Calculated properties

Ru10Er10C19 [Cm, #8] was studied in r2SCAN, where its shear modulus μ equals 110 GPa, its Young's modulus E equals 280 GPa, its negative ratio of transverse to axial strain equals 0.27, its density equals 9.93 g cm⁻³, its modulus of hydrostatic compression equals 200 GPa and its universal anisotropy factor AU equals 0.12. Pt2Mo-type Ni2V [Immm, #71] (-0.8% biaxial strain in the (010) plane) was studied in r2SCAN (remark: without LO-TO splitting), where its highest Γ-point phonon frequency equals 283 cm^-1. Within HSE06, FeLiHP2O7 [P-1, #2] is found to have a maximum absolute site-projected moment within Fe spheres of 3.43 μB. Within r2SCAN+rVV10, B43C28N29 glass (3.231 g/cc) (remark: a learned potential made the glass) is found to have an elastic modulus of 645.296 GPa, an average coordination number of 3.968, an average bond length d_avg of 1.564 Å, a formation energy E_f of -0.229 eV atom⁻¹ and a hydrostatic pressure of 21.042 GPa.